Calculations on a neutral O interstitial in CdZn7S7Se (P3m1) (48-atom cell) with HSE06 hybrid DFT yield a computed widest gap near the Fermi level of 1.769 eV and a computed gap between filled and empty levels of 1.769 eV.